HSE06 predicts that B4In2P3Sb3 (P3m1) has a volume per atom of 19 Å³ per atom. HSE06 predicts that ZrCdGa2 (P4/mmm) has a volume per atom of 18 Å³ per atom.